CaMgFeH₆ (space group F-43m, no. 216); DFT (PBE); cell volume V: 305.9 Å³; number of atoms in the cell: 36
MgZnO₂ (space group Cm, no. 8); HSE06 hybrid DFT; cell volume V (24 atoms): 284.9 Å³
Ba₂RuTaO₆ (space group P4/mmm, no. 123); DFT (PBE); cell volume V: 137.7 Å³; number of atoms in the cell: 10; volume per atom: 13.77 Å³
Li₂SnN₂ (space group P-3m1, no. 164); PET-OMAD-S (machine-learned potential); cell volume V: 50.06 Å³; number of atoms in the cell: 5; volume per atom: 10.01 Å³